Sn5O6 (space group P21/c) (at 300 K) was studied in r2SCAN+rVV10, where its cubic forces at classical thermal displacements percent of harmonic equals 16, its four phonon percent of heat carrying phonons scattering equals 9 and its tunnelling percent of conductivity equals 5.
Within DFT (r2SCAN), Y(CN2)F (space group P21/m) (at 300 K) is found to have a cubic forces at classical thermal displacements percent of harmonic of 14, a four phonon percent of heat carrying phonons scattering of 7 and a tunnelling percent of conductivity of 5.